First-principles data

Q: What does MACE-MPA-0 (machine-learned potential) give for Ti5Ir6Cu in #71?
A: The lowest zone-center optical phonon frequency (negative if imaginary) is 50.56 1/cm.

Task: estimate the r2SCAN+D3(BJ) result for Mo2ReSSe5 in Cm (-2.4% biaxial strain in the (001) plane, other dimensions held).
Answer: lowest zone-center optical phonon frequency (negative if imaginary) 68.46 1/cm

Q: What does r²SCAN give for D022 niobium trialuminide (-1.5% uniaxial strain along [100])?
A: The lowest zone-center optical phonon frequency (negative if imaginary) is 176.1 1/cm.

Task: estimate the r²SCAN result for Zn2SnGeN4 in I-4 (-0.5% uniaxial strain along [001]).
Answer: lowest zone-center optical phonon frequency (negative if imaginary) 155.8 1/cm, directionally averaged lattice thermal conductivity κL at 300 K 43.90 W/mK, κph(300 K) perpendicular to the c axis 42.59 W/mK, c-axis lattice thermal conductivity at 300 K 46.51 W/mK and average lattice thermal conductivity of the isotopically pure crystal at 300 K 47.53 W/mK

Task: estimate the r²SCAN result for ilmenite-type sodium niobate in #148 (+1% biaxial strain in the (0001) plane).
Answer: lowest zone-center optical phonon frequency (negative if imaginary) 165.9 1/cm, direction-averaged optical dielectric constant 3.751, static refractive index n(0) averaged over directions 1.937 and birefringence (ne − no) -0.391

Task: estimate the HSE result for LaScGa2 in #123 (+0.5% uniaxial strain along [001]).
Answer: lowest zone-center optical phonon frequency (negative if imaginary) 85.40 1/cm

Q: What does GGA-PBEsol give for LaO2 in #12?
A: The lowest zone-center optical phonon frequency (negative if imaginary) is 102.8 1/cm, the directionally averaged lattice thermal conductivity κL at 300 K is 8.749 W/mK and the average lattice thermal conductivity of the isotopically pure crystal at 300 K is 8.752 W/mK.

Task: estimate the HSE result for Sn2Pt2S7Te in #8.
Answer: lowest zone-center optical phonon frequency (negative if imaginary) 71.78 1/cm